AlBeAsSe in R3m | HSE06 with spin-orbit coupling where it matters, at 300 K | valence-band DOS effective mass md* from HSE06: 0.50 mₑ
SnPtS in P2₁3 | HSE06 with spin-orbit coupling where it matters, at 300 K | valence-band DOS effective mass md* from HSE06: 1.26 mₑ